Calculated properties

Task: estimate the PET-OMAD-S (machine-learned potential) result for monoclinic Pb3Sn3Se4Te2 (space group C2/m, #12).
Answer: formation energy -0.42 eV per atom

Task: estimate the DFT-PBEsol result for tetragonal LaAg2AlPb (space group I4mm, #107) (I4mm order with 50% unlike pairs).
Answer: formation energy -0.33 eV per atom

Task: estimate the r2SCAN-L result for CsK5P2 (space group P3m1).
Answer: formation energy -0.30 eV per atom

Task: estimate the SevenNet-l3i5 (machine-learned potential) result for GeSc2Te4 (space group R3m) (remark: doubtful: it includes the strain energy of another functional's geometry).
Answer: formation energy -0.86 eV per atom

Task: estimate the DFT-r2SCAN result for cubic Pd5Se8 (space group F-43m, #216).
Answer: formation energy -0.30 eV per atom

Q: What does rVV10 give for Ba2MgCdAs4 (space group I-4m2) (remark: doubtful: it includes the strain energy of another functional's geometry)?
A: The formation energy is -0.73 eV per atom.

Task: estimate the r2SCAN+rVV10 result for triclinic AlHTe (space group P1, #1).
Answer: formation energy -0.28 eV per atom

Q: What does DFT-r2SCAN give for Ba3Pd2In3 (space group Cmcm)?
A: The formation energy is -0.63 eV per atom.